orthorhombic Mn$_5$Cu (space group Cmmm, no. 65) was studied in SevenNet-0 (machine-learned potential) (remark: doubtful: it relaxed to a cell whose proportions differ from the given one's by over 8%), where its volume per atom equals 11.3 Å³/atom.